{"compound": "51R-SiC", "space_group": "R3m", "system": "calculated at 600 K", "method": "DFT-r2SCAN", "frequency at which the normalised accumulated lattice thermal conductivity reaches 50% [cm⁻¹]": 211, "frequency at which the normalised accumulated lattice thermal conductivity reaches 90% [cm⁻¹]": 381}